* CuIn3Te5 (space group Cc): r2SCAN+rVV10 magnetic moment per formula unit 0.00 μB
* Rh4PdPt8 (space group C2/m): r²SCAN magnetic moment per formula unit 6.82 μB
* CaMoF6 (space group R-3m): GGA-PBEsol (remark: another spin order may be lower) magnetic moment 2.0 μB per formula unit
* RbMoAs (space group P63/m): r²SCAN magnetic moment per formula unit 0.00 μB